Calculated properties

r²SCAN run on Ni₂PdAuSn₂ (P4/nmm) finished: volume of the conventional unit cell (12 atoms) = 199.5 Å³
PET-OMAD-S (machine-learned potential) run on MgCd2S3 (Immm) finished: volume of the conventional unit cell = 228.0 Å³, number of formula units Z = 2
r²SCAN run on CaFe₂B₆ (Immm) finished: volume of the conventional unit cell = 160.2 Å³, number of atoms in the cell = 18
CHGNet 0.3.0 (machine-learned potential) run on W₈Hg (I4/mmm) finished: volume of the conventional unit cell (Z = 2) = 296.8 Å³
HSE06 run on Ba₃Nb₄O₁₂ (P4/mmm) finished: volume of the conventional unit cell = 262.0 Å³, number of formula units Z = 1
r2SCAN+rVV10 run on AgZnBeAlTe₄ (I4̄) finished: volume of the conventional unit cell = 441.4 Å³, number of atoms in the cell = 16
MACE-MPA-0 (machine-learned potential) run on thortveitite-type Sc2Ge2O7 (C2/m) finished: volume of the conventional unit cell (Z = 2) = 282.8 Å³, volume per atom = 12.85 Å³
r²SCAN run on BaZn3Ga2 (C2/m) finished: volume of the conventional unit cell = 488.9 Å³, number of formula units Z = 4